{"formula": "Nb3Ru5Cu4", "sg": "Pmmm", "xc": "HSE06", "conventional cell volume (Z = 1) [Å³]": 165.1}
{"formula": "ScCr5", "sg": "C2/m", "xc": "r²SCAN+rVV10", "cell volume [Å³]": 151.1, "number of formula units Z": 2, "volume per atom [Å³]": 12.59}